DFT results

## CoSbP (P21/c)
PET-OMat-S+D3(BJ) (machine-learned potential) results
volume of the conventional unit cell (12 atoms): 191.1 Å³

## Pb2ZrSnO6 (Cm)
SevenNet-0 (machine-learned potential) results
volume of the conventional unit cell (Z = 2): 294.7 Å³